Calculated properties

Calculations on Ni3PtGeSi3 in Pm with PET-OMat-S (machine-learned potential) yield a cell volume of 106.8 Å³ and a number of atoms in the cell of 8.
Calculations on CsCu2F7 (cesium copper fluoride) in C2/c with DFT (r2SCAN) yield a unit cell volume of 616.8 Å³ and a number of formula units Z of 4.
With r²SCAN+U, we obtain for Mo3ReO12 in P1 a unit cell volume of 215.0 Å³, a number of formula units Z of 1 and a volume per atom of 13.44 Å³.
Calculations on Na3NdSc2Te6 (sodium neodymium scandium telluride) in C2/m with r²SCAN+rVV10 yield a cell volume (24 atoms) of 718.8 Å³ and a volume per atom of 29.95 Å³.
Calculations on Ba2SbZnN in P4/mmm with hybrid DFT (HSE06) yield a unit-cell volume (5 atoms) of 141.6 Å³.
With DFT (r2SCAN), we obtain for alpha-potassium nitrate in Pnma a unit-cell volume of 310.4 Å³ and a number of formula units Z of 4.
With hybrid DFT (HSE06), we obtain for Mg3Hg3S5Te in P3m1 a cell volume (12 atoms) of 308.1 Å³.
Calculations on dihafnium sulfide in P63/mmc with DFT (r2SCAN) yield a unit cell volume (Z = 2) of 116.3 Å³.